| Compound | Symmetry | Theory | Plasma frequency [eV] | Rms Fermi velocity [×10⁵ m/s] | Resistivity times mean free path [×10⁻¹⁶ Ω m²] | Lowest plasma frequency [eV] | Highest plasma frequency [eV] | Resistivity times mean free path along best axis [×10⁻¹⁶ Ω m²] |
|---|---|---|---|---|---|---|---|---|
| Pd₃Zn₈ | C2/m | r2SCAN | 6.50 | 9.71 | 11.8 | 5.22 | 7.23 | 9.75 |
| BaRhPdAs₂ | I-4m2 | r2SCAN | 4.24 | 4.51 | 12.9 | 2.74 | 4.82 | 9.99 |
| BaSrPt₄Sn₂ | P-6m2 | r2SCAN | 5.66 | 8.21 | 13.9 | 1.63 | 6.83 | 9.66 |
| Ba₈Pt₂Ag₃ | C2/m | r2SCAN | 1.98 | 3.13 | 41.7 | 1.84 | 2.07 | 38.5 |
| LuNpPO | Pmc2₁ | r2SCAN | 0.84 | 1.49 | 121 | 0.56 | 1.20 | 66.9 |
| YSe₂ | P4/nmm | r2SCAN | 5.41 | 13.9 | 23.4 | 0.24 | 6.63 | 15.6 |
| SrCa2Au4 | Immm | r2SCAN | 4.10 | 6.40 | 20.6 | 3.74 | 4.62 | 16.6 |
| Zr₅Bi | Cmmm | r2SCAN | 2.84 | 2.74 | 17.9 | 2.59 | 3.17 | 14.5 |